Computed values

r2SCAN+U gives Li1 Mn1 O5 V1 [R32] a volume of the unit cell (hexagonal axes) of 595.2 Å³ and a number of atoms in the cell of 48.
r2SCAN+rVV10 predicts that Ba1 Cu2 Te2 [Fddd] has a volume of the unit cell of 1073 Å³ and a number of atoms in the cell of 40.
PET-OMat-S (machine-learned potential) predicts that AlBiS2 [P2/c] has a volume of the unit cell (8 atoms) of 179.4 Å³ and a volume per atom of 22.42 Å³.
r2SCAN+rVV10 predicts that mercurous chloride [I4/mmm] has a volume of the unit cell (8 atoms) of 215.6 Å³ and a volume per atom of 26.95 Å³.
HISS predicts that Pt2SeS [Fmmm] has a volume of the unit cell of 638.0 Å³ and a number of atoms in the cell of 32.
r2SCAN+rVV10 predicts that Ag7 Ba1 Cl12 [Im-3] has a volume of the unit cell of 925.2 Å³, a number of atoms in the cell of 40 and a volume per atom of 23.13 Å³.
HSE06 predicts that Ba2ZnGe2O7 [P-421m] has a volume of the unit cell (Z = 2) of 391.7 Å³.
PET-OMat-S (machine-learned potential) gives Al1 Cu1 Ti1 [P3m1] a volume of the unit cell (3 atoms) of 44.71 Å³.
LDA predicts that B1 Ga1 V2 [P6_3/mmc] has a volume of the unit cell (8 atoms) of 94.83 Å³.
PBEsol predicts that Al1 Fe5 Mn2 [I4/mmm] has a volume of the unit cell (Z = 2) of 173.3 Å³.
r2SCAN predicts that Ag2 Nb1 O4 Tl1 [I-42m] (remark: doubtful: it relaxed to a cell whose proportions differ from the given one's by over 8%) has a volume of the unit cell (Z = 2) of 267.1 Å³.
r2SCAN predicts that Ru1 Te2 Zr6 [P-62m] has a volume of the unit cell of 195.2 Å³ and a number of atoms in the cell of 9.
PBE gives potassium hexafluorozirconate [C2/c] a volume of the unit cell of 552.5 Å³ and a number of atoms in the cell of 36.
SevenNet-l3i5 (machine-learned potential) gives Ba2 Cl1 P1 [R-3m] a volume of the unit cell (hexagonal axes, Z = 3) of 429.0 Å³ and a volume per atom of 35.75 Å³.
r2SCAN+rVV10 predicts that Rb2SiS3 [C2/m] has a volume of the unit cell of 696.7 Å³, a number of formula units Z of 4 and a volume per atom of 29.03 Å³.
HSE06 predicts that scandium dioxide [P-1] (remark: doubtful: the cell isn't fully relaxed) has a volume of the unit cell of 98.87 Å³ and a number of atoms in the cell of 9.
PBEsol+D3 predicts that AsSe [P-3m1] has a volume of the unit cell (Z = 6) of 264.2 Å³.
PET-OMat-S (machine-learned potential) gives Ca1 H4 Mg3 N4 [P2] a volume of the unit cell of 129.4 Å³ and a number of atoms in the cell of 12.
r2SCAN+rVV10 gives CdCoS2 [I-42d] a volume of the unit cell of 337.9 Å³, a number of atoms in the cell of 16 and a volume per atom of 21.12 Å³.
r2SCAN gives Hg1 N2 Th2 [I4/mmm] a volume of the unit cell (10 atoms) of 217.1 Å³.
PBE+D3 gives grossular (Ca3Al2Si3O12) a volume of the unit cell (160 atoms) of 1674 Å³ and a volume per atom of 10.46 Å³.
r2SCAN+rVV10 gives Ba1 La2 O5 Pt1 [P4/mbm] a volume of the unit cell (18 atoms) of 280.1 Å³.
r2SCAN predicts that Be3 Mn2 Zr1 [P6/mmm] has a volume of the unit cell of 75.54 Å³ and a number of atoms in the cell of 6.
HISS gives As4 Ga5 Sb1 [I-4m2] a volume of the unit cell of 470.9 Å³ and a number of formula units Z of 2.